InGaN2 (P3m1) by PET-OMat-S (machine-learned potential) => unit cell volume 55.62 Å³, number of atoms in the cell 4
Sr2Ca4TeSe5 (C2) by GGA-PBEsol => unit cell volume 665.8 Å³, number of formula units Z 2
Hf2Mn3Ge (P63/mmc) by r²SCAN => unit cell volume (Z = 2) 193.1 Å³
VNi3P3 (P21/m) by r²SCAN+rVV10 => unit cell volume (Z = 2) 161.3 Å³